compound	space group	functional	result
B3 beryllium sulfide	-	r2SCAN+rVV10	cell volume V 114.7 Å³; number of formula units Z 4; volume per atom 14.34 Å³
ScInAlN₃	P3m1, trigonal	MACE-MPA-0 (machine-learned potential)	conventional cell volume (Z = 1) 65.92 Å³; volume per atom 10.99 Å³